Calculated properties

ordered LaAl0.5Ga0.5 (Pm)
functional: r2SCAN
conventional cell volume (4 atoms): 115.5 Å³
volume per atom: 28.88 Å³

Sr2EuV2O8 (strontium europium vanadium oxide) (R-3m)
functional: r2SCAN
unit-cell volume (hexagonal axes, Z = 3): 544.0 Å³